DFT results

Crystal & Symmetry & Functional & Result \\
\hline
rhombohedral Bi$_8$Te$_3$ & No. 166 & HSE & unit-cell volume (hexagonal axes) 1151 Å³; number of formula units Z 3; volume per atom 34.88 Å³ \\
rhombohedral MgSnC$_2$O$_6$ & No. 148 & r²SCAN & conventional cell volume (hexagonal axes, Z = 3) 342.3 Å³ \\